First-principles data

* Gd3AgGeS7 in P63: r²SCAN μ_0M 0.32 T
* TiV5Cr6 in Immm: r²SCAN μ_0M 0.40 T, spin polarisation at the Fermi level -73 %
* Li2KSiF8 in P-1: r²SCAN μ_0M 0.079 T
* CuHgCr4S8 in F-43m: r²SCAN μ_0M 0.50 T, spin polarisation at the Fermi level 92 %
* Rh7Ni in Fm-3m: r²SCAN μ_0M 0.35 T, spin polarisation at the Fermi level -10 %
* AlFe2Sc6 in Immm: r²SCAN μ_0M 0.14 T, spin polarisation at the Fermi level -9 %
* NiY2Si2 in C2/m: r²SCAN μ_0M 0.080 T, spin polarisation at the Fermi level 35 %
* VPd3 in Pm-3m: r²SCAN μ_0M 0.00 T, abs(P(E_F)) 0.00 %, min(E_non-FM) − E_FM -22 meV per magnetic atom
* VPaCeO6 in P-31c: r²SCAN μ_0M 0.18 T, spin polarisation at the Fermi level 100 %
* Au3Pd12Mn in P4/mmm: r²SCAN μ_0M 0.34 T, spin polarisation at the Fermi level -41 %
* Cs2Pd3USe6 in Fmmm: r²SCAN+rVV10 μ_0M 0.067 T
* K4La3CeS8 in R-3m: r²SCAN+rVV10 μ_0M 0.026 T
* Cu2KCs2Br6 in C2/m: r²SCAN+U+rVV10 μ_0M 0.030 T, spin polarisation at the Fermi level -100 %
* ZnNi2 in P-3m1: r²SCAN μ_0M 0.048 T, spin polarisation at the Fermi level -7 %
* PuCa2KO6 in R3: r²SCAN+U μ_0M 0.074 T
* IrCo2NiSe8 in P2/m: r²SCAN μ_0M 0.063 T, spin polarisation at the Fermi level 54 %